Within DFT-r2SCAN, orthorhombic Mg$_{8}$Pd$_{2}$Sn$_{3}$ (space group Cmmm) is found to have a Pd 4d orbital occupancy per atom of 9.7, an occupied Pd 4d band center relative to the Fermi level of -3.35 eV, a Sn 5s orbital occupancy per atom of 1.8, an occupied Sn 5s band center relative to the Fermi level of -7.28 eV, a Sn 5p orbital occupancy per atom of 3.7 and an occupied Sn 5p band center relative to the Fermi level of -2.59 eV.
Within r²SCAN+rVV10, orthorhombic dibismuth tritelluride (Bi$_{2}$Te$_{3}$) (space group Pnma) (remark: elastically unstable) is found to have an elastic stiffness C11 of 23.6 GPa, an elastic stiffness C12 of 14.1 GPa, an elastic stiffness C13 of 17.7 GPa, an elastic stiffness C22 of 59.1 GPa, an elastic stiffness C23 of 22.0 GPa and an elastic stiffness C33 of 51.9 GPa.
A (001) film of Hf2Ta3 (about 9 Å thick ({433} on the underlying cubic axes)) was studied in DFT-HSE06, where its work function φ equals 3.40 eV.
ZnSe0.25Te0.75/MgS0.5Se0.25Te0.25 on ZnSe0.25Te0.75(001) was studied in HSE06 + SOC, where its conduction band lineup (MgS$_{0.5}$Se$_{0.25}$Te$_{0.25}$ measured from ZnSe$_{0.25}$Te$_{0.75}$) equals 0.115 eV, its valence band lineup (ZnSe$_{0.25}$Te$_{0.75}$ measured from MgS$_{0.5}$Se$_{0.25}$Te$_{0.25}$) equals 1.09 eV, its computed band gap E$_{g}$ of ZnSe$_{0.25}$Te$_{0.75}$ equals 1.87 eV and its computed band gap E$_{g}$ of MgS$_{0.5}$Se$_{0.25}$Te$_{0.25}$ equals 3.07 eV.
Within DFT-PBEsol, tetragonal manganous sulfide (MnS) (space group I$\bar{4}$m2) is found to have a lattice parameter a of 3.835 Å, a lattice parameter c of 5.222 Å, a calculated density of 3.762 g/cm^3 and a mean NN distance of 2.320 Å. As measured, MnS (cubic, Fm-3m) has a density of 3.99 g/cm³ (theoretical density).
BeCuInSe3 (space group Cm) (on the lattice of BeCuGaSe3) was studied in r²SCAN+D4, where its computed minimum vertical band gap equals 0.972 eV.
Ca3RhO6 (space group R-3) was studied in DFT-r2SCAN, where its Curie point equals 37 K, its T$_{ord}$ (mean field) equals 50 K, its θ$_{CW}$ equals -58 K and its spin wave (SW) bandwidth W$_{SW}$ equals 8.9 meV.
Within v2-sregTM, LaSc3Co4Ge2Si2 (space group I4mm) is found to have a computed bandgap of 0.00 eV.
Within PBEsol+DMFT at 600 K with a fixed double counting, paramagnetic, orthorhombic Fe$_{4}$Ni (space group Fmmm) is found to have a DMFT-calculated electronic gap of the paramagnet of 0.0 eV, a maximum DMFT instantaneous local moment √⟨m_z²⟩ of 2.50 μ_B and a maximum persistent local magnetic moment along one axis in the paramagnetic state (DMFT) of 2.08 μ_B.
rhombohedral Sc$_{8}$Ge$_{3}$PSe$_{4}$ (space group R$\bar{3}$m) was studied in DFT-r2SCAN, where its elastic stiffness C11 equals 154 GPa, its elastic stiffness C12 equals 44.9 GPa, its elastic stiffness C13 equals 51.8 GPa, its elastic stiffness C33 equals 147 GPa, its elastic stiffness C44 equals 66.2 GPa and its elastic stiffness C14 equals -14.0 GPa.
TaW (space group Fd-3m) was studied in DFT-r2SCAN, where its temperature coefficient of resistivity at 300 K equals 0.36 % per K, its 77 K resistivity equals 1.1 micro-ohm cm, its 8 nm wire resistivity at 300 K along the best of three axes equals 16 micro-ohm cm, its current-weighted electron mean free path at 300 K equals 10 nm, its Drude lifetime τ$_{D}$ at T = 300 K equals 11 fs and its electronic thermal conductivity κ$_{e}$ at 300 K estimated using the Wiedemann-Franz law equals 100 W/m·K.
Within r²SCAN+rVV10, rhombohedral Rb$_{4}$Sm$_{3}$NpS$_{8}$ (space group R$\bar{3}$m) is found to have a NN Sm–S separation of 2.82 Å, a NN Np–S separation of 2.83 Å and a NN Rb–S separation of 3.32 Å.
Within DFT-HSE06, cubic Ag$_{3}$PSe$_{4}$ (space group P$\bar{4}$3m) (remark: doubtful: it includes the strain energy of another functional's geometry) is found to have a formation energy per atom of -0.15 eV atom⁻¹.
Within DFT-r2SCAN, CuPt-ordered GaAs$_{0.5}$P$_{0.5}$ (space group R3m) is found to have an electron Fröhlich parameter α$_{e}$ of 0.106, an electron polaron binding energy of 4.5 meV, a polaron-renormalized electron effective mass of 0.14 m_e, a hole Fröhlich parameter α$_{h}$ of 0.169, a hole-polaron binding energy E$_{b}$ of 7.2 meV and a m* (hole polaron) of 0.33 m_e.
Within DFT-r2SCAN, tetragonal MgAs$_{2}$ (space group I4$_{1}$22) is found to have an electron Fröhlich parameter α$_{e}$ of 0.289, an electron polaron binding energy of 7.5 meV, a polaron-renormalized electron effective mass of 0.17 m_e, a hole Fröhlich parameter α$_{h}$ of 0.436, a hole-polaron binding energy E$_{b}$ of 11 meV and a m* (hole polaron) of 0.37 m_e.
Within DFT-r2SCAN, tetragonal ScCoNiP$_{2}$ (space group I$\bar{4}$m2) is found to have a P 3p orbital occupancy per atom of 3.8 and an occupied P 3p band center relative to the Fermi level of -5.93 eV.
amorphous SiO$_{2}$/largely crystalline HfO$_{2}$ with an oxide layer of Y (dose 3.6×10¹⁴ cations/cm²) was studied in DFT-r2SCAN (remark: a learned potential made the glass; this method failed its lab check), where its threshold-voltage change (ΔV$_{TH}$) equals -0.165 V, its thickness increase equals 1.302 Å and its ΔE per cation vs. crystalline oxide equals -0.078 eV.
CdHg7S6Se2 (space group P3m1) was studied in DFT-HSE06, where its computed bandgap equals 0.17 eV.
Within DFT-r2SCAN, monoclinic dibarium germanate (Ba$_{2}$GeO$_{4}$) (space group P2$_{1}$/c) is found to have an electron band mass of 0.42 m_e.
amorphous Hf71Zr15Nb14 oxide was studied in DFT-r2SCAN (remark: a learned potential made the glass), where its static dielectric constant equals 21.746.
TbNi4Si (space group Cmmm) was studied in DFT-r2SCAN, where its electronic DOS at the Fermi energy equals 0.59 per eV per atom.
Within DFT-r2SCAN, tetragonal Ti$_{2}$MnRu (space group P4/mmm) is found to have a calculated density of 7.46 g/cm^3.
tetragonal RhAgIn$_{2}$ (space group P4/mmm) was studied in DFT-r2SCAN, where its Rh 4d PDOS at E$_{F}$ (states/eV/Rh atom) equals 1.01, its Ag 4d PDOS at E$_{F}$ (states/eV/Ag atom) equals 0.054, its In 5s PDOS at E$_{F}$ (states/eV/In atom) equals 0.16 and its In 5p PDOS at E$_{F}$ (states/eV/In atom) equals 0.28.
A neutral Ni-on-Al antisite (next to 2 Al, 8 Cu and 2 Ti) in TiNiCu4Al2 (space group Pmmm) (32-atom cell) was studied in DFT-PBEsol, where its D(E) averaged from about 0.4 eV below to about 0.4 eV above E$_{F}$ equals 0.623 states/eV per atom.
Within DFT-r2SCAN, orthorhombic Sr$_{2}$AgGeSi$_{2}$ (space group Fmmm) is found to have a bare conduction-electron plasma energy E$_{p}$ of 1.61 eV, a minimum principal-axis bare plasma energy ħω_p,min of 1.28 eV, an energy of the lowest-lying plasmon of 12.59 eV, a solar absorptance α$_{s}$ (opaque) of 59 %, a visible light transmittance of a 10 nm film of 26 % and a hyperbolic bandwidth of 0.00 eV.
The point defect Na$_{i}$ in rhombohedral CsK$_{2}$Au$_{3}$Sb$_{2}$ (space group R$\bar{3}$m) was studied in the study of a defect (r²SCAN+rVV10, against HSE06's band edges), where its defect formation energy E$_{f}$ (E$_{F}$ at midgap, most favorable chemical potentials) equals 0.58 eV and its interstitial formation energy at mid-gap (elemental reference) equals 0.05 eV.
Within r²SCAN+rVV10, orthorhombic Ba$_{3}$Au$_{3}$P$_{2}$ (space group Cmcm) is found to have a principal component of the electric field gradient at the phosphorus site of -5.26 ×10²¹ V/m².
A 2D slab of monoclinic ordered Sn$_{0.8}$Ge$_{0.2}$Se$_{2}$ (space group C2/m) (N = 2 layers) was studied in rVV10, where its energy of cleavage equals 0.40 J m⁻².
La2Pd4PtSn3 (space group P-4m2) was studied in DFT-r2SCAN, where its volume-normalised absorption cross-section of a small spherical particle in water over 400–700 nm equals 24 μm²/μm³ and its volume-normalised absorption cross-section of a small spherical particle in water over 700–1350 nm equals 6.6 μm²/μm³.
Within DFT-r2SCAN, monoclinic ordered Cs$_{0.5}$K$_{0.5}$LiSnS$_{2}$ (space group Cm) is found to have a formation energy per atom of -1.11 eV atom⁻¹.
Within SG4, BaMg2Cu2 (space group I4/mmm) (+1.5% uniaxial strain along [001]) (remark: without LO-TO splitting) is found to have a highest optical phonon frequency at Γ of 254 cm-1.
Within MACE-MPA-0 (machine-learned potential), Hg3SSe2 (space group Cc) is found to have a θ$_{D}$^el of 144.1 K.